{"formula": "AgCrTeF2", "sg": "P2/m", "case": "Cl substituting for F, 1 in 12", "xc": "PBEsol+DMFT", "max. long-lived d moment (PM state) [Bohr magnetons]": 3.531, "maximum short-time (τ = 0) d-shell moment [Bohr magnetons]": 3.631}
{"formula": "CrAg3Te4", "sg": "P-43m, No. 215", "xc": "PBEsol+DMFT", "max. long-lived d moment (PM state) [Bohr magnetons]": 2.167, "maximum short-time (τ = 0) d-shell moment [Bohr magnetons]": 2.866}
{"formula": "MgCrIn5", "sg": "P4/mmm, No. 123", "case": "Mn(Cr), 1 of 4 replaced", "xc": "PBEsol+DMFT", "max. long-lived d moment (PM state) [Bohr magnetons]": 3.880, "maximum short-time (τ = 0) d-shell moment [Bohr magnetons]": 4.034}
{"formula": "Cr4ZnGa", "sg": "P4/nmm", "xc": "PBEsol+DMFT", "remark": "not the ground state", "max. long-lived d moment (PM state) [Bohr magnetons]": 0.784, "maximum short-time (τ = 0) d-shell moment [Bohr magnetons]": 2.258, "mass enhancement m*/m": 1.607}
{"formula": "MnFePtNi5", "sg": "Amm2, No. 38", "xc": "PBEsol+DMFT", "max. long-lived d moment (PM state) [Bohr magnetons]": 3.612, "maximum short-time (τ = 0) d-shell moment [Bohr magnetons]": 3.762}
{"formula": "Co2PtNi", "sg": "P4/mmm, No. 123", "xc": "PBEsol+DMFT", "max. long-lived d moment (PM state) [Bohr magnetons]": 1.455, "maximum short-time (τ = 0) d-shell moment [Bohr magnetons]": 1.837}
{"formula": "PtVMoSe6", "sg": "Cm, No. 8", "xc": "PBEsol+DMFT", "max. long-lived d moment (PM state) [Bohr magnetons]": 0.218, "maximum short-time (τ = 0) d-shell moment [Bohr magnetons]": 1.823, "mass enhancement m*/m": 1.149}
{"formula": "Sc3Pd2In3", "sg": "P-62m, No. 189", "case": "neutral V(Pd), calculated in a cell of 24 atoms", "xc": "PBEsol+DMFT", "max. long-lived d moment (PM state) [Bohr magnetons]": 0.013, "maximum short-time (τ = 0) d-shell moment [Bohr magnetons]": 0.754}
{"formula": "CrFe4Pd", "sg": "F-43m, No. 216", "xc": "PBEsol+DMFT", "max. long-lived d moment (PM state) [Bohr magnetons]": 4.077, "maximum short-time (τ = 0) d-shell moment [Bohr magnetons]": 4.215}
{"formula": "1T-MnSe2", "case": "+2.25% equibiaxial strain in (0001)", "xc": "PBEsol+DMFT", "max. long-lived d moment (PM state) [Bohr magnetons]": 3.204, "maximum short-time (τ = 0) d-shell moment [Bohr magnetons]": 3.431}
{"formula": "Zr3NbAl2C2", "sg": "P-6m2, No. 187", "xc": "PBEsol+DMFT", "max. long-lived d moment (PM state) [Bohr magnetons]": 0.049, "maximum short-time (τ = 0) d-shell moment [Bohr magnetons]": 1.702, "mass enhancement m*/m": 1.021}
{"formula": "Co4NiAl3", "sg": "P4mm, No. 99", "xc": "PBEsol+DMFT", "max. long-lived d moment (PM state) [Bohr magnetons]": 1.153, "maximum short-time (τ = 0) d-shell moment [Bohr magnetons]": 1.710, "mass enhancement m*/m": 2.975}
{"formula": "Ir2NiO6", "sg": "P42/mnm", "case": "(100) surface, 4.4 Å film", "xc": "PBEsol+DMFT", "max. long-lived d moment (PM state) [Bohr magnetons]": 1.424, "maximum short-time (τ = 0) d-shell moment [Bohr magnetons]": 1.715}
{"formula": "MnAs2", "sg": "Pnnm, No. 58", "xc": "PBEsol+DMFT", "max. long-lived d moment (PM state) [Bohr magnetons]": 1.211, "maximum short-time (τ = 0) d-shell moment [Bohr magnetons]": 2.175, "mass enhancement m*/m": 2.607}
{"formula": "HfCrPt6", "sg": "P4/mmm, No. 123", "xc": "PBEsol+DMFT", "max. long-lived d moment (PM state) [Bohr magnetons]": 3.756, "maximum short-time (τ = 0) d-shell moment [Bohr magnetons]": 3.945}
{"formula": "La6AlCrO2", "sg": "Fm-3m, No. 225", "xc": "PBEsol+DMFT", "max. long-lived d moment (PM state) [Bohr magnetons]": 4.743, "maximum short-time (τ = 0) d-shell moment [Bohr magnetons]": 4.774}
{"formula": "CuO", "sg": "P4_2/mmc, No. 131", "case": "Pd(Cu), 12.5% Pd doping", "xc": "PBEsol+DMFT", "max. long-lived d moment (PM state) [Bohr magnetons]": 0.856, "maximum short-time (τ = 0) d-shell moment [Bohr magnetons]": 0.951}
{"formula": "Sc3TiN4", "sg": "Cmmm, No. 65", "xc": "PBEsol+DMFT", "max. long-lived d moment (PM state) [Bohr magnetons]": 0.074, "maximum short-time (τ = 0) d-shell moment [Bohr magnetons]": 1.349}
{"formula": "RuIn3", "sg": "P4_2/mnm, No. 136", "xc": "PBEsol+DMFT", "max. long-lived d moment (PM state) [Bohr magnetons]": 0.029, "maximum short-time (τ = 0) d-shell moment [Bohr magnetons]": 1.449}
{"formula": "Ta2Mn3Al", "sg": "P4/mmm, No. 123", "case": "-2.4% equibiaxial strain in (110)", "xc": "PBEsol+DMFT", "max. long-lived d moment (PM state) [Bohr magnetons]": 0.697, "maximum short-time (τ = 0) d-shell moment [Bohr magnetons]": 1.972, "mass enhancement m*/m": 1.642}
{"formula": "ScZrRuCo", "sg": "P4mm, No. 99", "case": "Hf(Sc), 1 of 8 replaced", "xc": "PBEsol+DMFT", "max. long-lived d moment (PM state) [Bohr magnetons]": 0.307, "maximum short-time (τ = 0) d-shell moment [Bohr magnetons]": 1.466}
{"formula": "Ru7Co", "sg": "P-6m2", "case": "Fe substituting for Ru (site 4 of 4), 3.57% Fe", "xc": "PBEsol+DMFT", "max. long-lived d moment (PM state) [Bohr magnetons]": 0.876, "maximum short-time (τ = 0) d-shell moment [Bohr magnetons]": 2.082}
{"formula": "SrRuFeO6 (11-20) surface", "sg": "P312, No. 149", "case": "d_slab = 5.0 Å", "xc": "PBEsol+DMFT", "max. long-lived d moment (PM state) [Bohr magnetons]": 3.718, "maximum short-time (τ = 0) d-shell moment [Bohr magnetons]": 3.853}
{"formula": "Cr2PdTe6", "sg": "P-31m, No. 162", "case": "nanosheet, N = 2 layers", "xc": "PBEsol+DMFT", "max. long-lived d moment (PM state) [Bohr magnetons]": 3.186, "maximum short-time (τ = 0) d-shell moment [Bohr magnetons]": 3.431}